Simulation summary

| Compound | Space group | Method | Result |
|---|---|---|---|
| YAuOSe | #67 | r2SCAN+SOC | hole-band spin splitting 0.00 meV; linear spin-splitting coefficient for holes 0.00 eV Å; magnitude of the conduction-band spin splitting 0.00 meV; spin-splitting coefficient α_CB 0.00 eV Å |
| AgPdO2 | #12 | r2SCAN+SOC | hole-band spin splitting 0.00 meV; linear spin-splitting coefficient for holes 0.00 eV Å; magnitude of the conduction-band spin splitting 0.00 meV; spin-splitting coefficient α_CB 0.00 eV Å |
| PbCdGeO5 | #15 | r2SCAN+SOC | hole-band spin splitting 0.00 meV; linear spin-splitting coefficient for holes 0.00 eV Å; magnitude of the conduction-band spin splitting 0.00 meV; spin-splitting coefficient α_CB 0.00 eV Å |
| RbK3(TeO3)2 | #150 | r2SCAN+SOC | hole-band spin splitting 0.00 meV; magnitude of the conduction-band spin splitting 0.00 meV |
| ZnZrCl6 | #163 | r2SCAN+SOC | hole-band spin splitting 0.00 meV; linear spin-splitting coefficient for holes 0.00 eV Å; magnitude of the conduction-band spin splitting 0.00 meV; spin-splitting coefficient α_CB 0.00 eV Å |
| FrNaTe | #129 | r2SCAN+SOC | hole-band spin splitting 0.00 meV; linear spin-splitting coefficient for holes 0.00 eV Å; magnitude of the conduction-band spin splitting 0.00 meV; spin-splitting coefficient α_CB 0.00 eV Å |
| C6H8Br2HgN2 | #2 | r2SCAN+SOC | hole-band spin splitting 0.00 meV; linear spin-splitting coefficient for holes 0.00 eV Å; magnitude of the conduction-band spin splitting 0.00 meV; spin-splitting coefficient α_CB 0.00 eV Å |
| C13H16N2O6 | P-1 | r2SCAN+SOC | hole-band spin splitting 0.00 meV; linear spin-splitting coefficient for holes 0.00 eV Å; magnitude of the conduction-band spin splitting 0.00 meV; spin-splitting coefficient α_CB 0.00 eV Å |
| Sr6YGa(BO3)6 | #148 | r2SCAN+SOC | hole-band spin splitting 0.00 meV; linear spin-splitting coefficient for holes 0.00 eV Å; magnitude of the conduction-band spin splitting 0.00 meV; spin-splitting coefficient α_CB 0.00 eV Å |
| C12H14AgF6N6P | #15 | r2SCAN+SOC | hole-band spin splitting 0.00 meV; linear spin-splitting coefficient for holes 0.00 eV Å; magnitude of the conduction-band spin splitting 0.00 meV; spin-splitting coefficient α_CB 0.00 eV Å |
| NaAsP2O8 | #12 | r2SCAN+SOC | hole-band spin splitting 0.00 meV; linear spin-splitting coefficient for holes 0.00 eV Å; magnitude of the conduction-band spin splitting 0.00 meV; spin-splitting coefficient α_CB 0.00 eV Å |
| K6MgBr8 | #225 | r2SCAN+SOC | hole-band spin splitting 0.00 meV; linear spin-splitting coefficient for holes 0.00 eV Å; magnitude of the conduction-band spin splitting 0.00 meV; spin-splitting coefficient α_CB 0.00 eV Å |